First-principles data

Compound & Symmetry & Functional & Isotropic Migdal–Eliashberg critical temperature [K] \\
\hline
Nb$_5$MoB$_{12}$ & P6/mmm & isotropic Eliashberg theory in PBEsol & 16.8 \\
Ti$_4$ZnN$_2$ & Cmcm & isotropic Eliashberg theory in r2SCAN & 0.0 \\
NbCuSi & P4/nmm & isotropic Eliashberg theory in PBEsol & 0.0 \\